DFT results

r2SCAN+U run on quadruple perovskite CaCu3Fe4O12 (space group Im-3) finished: number of electrons in occupied 3d states per Cu atom = 9.1, mean energy of the filled copper 3d states measured from the Fermi level = -4.27 eV, number of electrons in occupied 3d states per Fe atom = 5.6, mean energy of the filled iron 3d states measured from the Fermi level = -5.97 eV, number of electrons in occupied 2p states per O atom = 5.1, mean energy of the filled oxygen 2p states measured from the Fermi level = -3.24 eV
DFT (r2SCAN) run on half-Heusler HoNiBi finished: number of electrons in occupied 6p states per Bi atom = 3.7, band center ε_6p − E_VBM of occupied Bi states = -3.32 eV
DFT (r2SCAN) run on Zr6AgAu (space group I4/mmm) finished: number of electrons in occupied 4d states per Zr atom = 3.1, mean energy of the filled zirconium 4d states measured from the Fermi level = -1.45 eV, number of electrons in occupied 4d states per Ag atom = 9.7, mean energy of the filled silver 4d states measured from the Fermi level = -5.46 eV, number of electrons in occupied 5d states per Au atom = 9.6, mean energy of the filled gold 5d states measured from the Fermi level = -5.20 eV
DFT (r2SCAN) run on SmMgPt (space group P-62m) finished: number of electrons in occupied 5d states per Sm atom = 2.3, mean energy of the filled samarium 5d states measured from the Fermi level = -2.48 eV, number of electrons in occupied 5d states per Pt atom = 9.2, mean energy of the filled platinum 5d states measured from the Fermi level = -3.52 eV
DFT (r2SCAN) run on Sc3Ir5B2 (space group P4/mbm) finished: number of electrons in occupied 3d states per Sc atom = 1.9, mean energy of the filled scandium 3d states measured from the Fermi level = -2.77 eV, number of electrons in occupied 5d states per Ir atom = 7.9, mean energy of the filled iridium 5d states measured from the Fermi level = -3.49 eV, number of electrons in occupied 2p states per B atom = 2.6, mean energy of the filled boron 2p states measured from the Fermi level = -5.32 eV
DFT (r2SCAN) run on Tl6RuF12 (space group P-1) finished: number of electrons in occupied 2p states per F atom = 5.6, band center ε_2p − E_VBM of occupied F states = -4.12 eV
r2SCAN+rVV10 run on Tl2CeAg2Te4 (space group C2/m) finished: number of electrons in occupied 6s states per Tl atom = 1.9, band center ε_6s − E_VBM of occupied Tl states = -4.96 eV, number of electrons in occupied 6p states per Tl atom = 1.1, number of electrons in occupied 4d states per Ag atom = 9.9, band center ε_4d − E_VBM of occupied Ag states = -4.18 eV, number of electrons in occupied 5d states per Ce atom = 2.2
DFT (r2SCAN) run on Sr2InSn3 (space group Cm) finished: number of electrons in occupied 5p states per Sn atom = 3.0, mean energy of the filled tin 5p states measured from the Fermi level = -2.61 eV
DFT (r2SCAN) run on TaRu2Be (space group Fm-3m) finished: number of electrons in occupied 5d states per Ta atom = 3.7, mean energy of the filled tantalum 5d states measured from the Fermi level = -2.99 eV, number of electrons in occupied 4d states per Ru atom = 7.3, mean energy of the filled ruthenium 4d states measured from the Fermi level = -2.40 eV
DFT (r2SCAN) run on K7SrLu2B15O30 (space group R32) finished: number of electrons in occupied 3p states per K atom = 6.0, band center ε_3p − E_VBM of occupied K states = -11.39 eV, number of electrons in occupied 5d states per Lu atom = 1.2, band center ε_5d − E_VBM of occupied Lu states = -2.73 eV, number of electrons in occupied 4f states per Lu atom = 14, band center ε_4f − E_VBM of occupied Lu states = -1.14 eV
r2SCAN+rVV10 run on MnSn2SbSe5 (space group Cmc21) finished: number of electrons in occupied 3d states per Mn atom = 5.3, band center ε_3d − E_VBM of occupied Mn states = -3.30 eV, number of electrons in occupied 5s states per Sn atom = 1.9, band center ε_5s − E_VBM of occupied Sn states = -5.75 eV, number of electrons in occupied 5p states per Sn atom = 1.8, number of electrons in occupied 5s states per Sb atom = 1.9
DFT (r2SCAN) run on BaIrZnIn2 (space group P4/mmm) finished: number of electrons in occupied 5p states per Ba atom = 5.9, mean energy of the filled barium 5p states measured from the Fermi level = -14.37 eV, number of electrons in occupied 5d states per Ir atom = 8.2, mean energy of the filled iridium 5d states measured from the Fermi level = -3.03 eV, number of electrons in occupied 3d states per Zn atom = 10, mean energy of the filled zinc 3d states measured from the Fermi level = -7.20 eV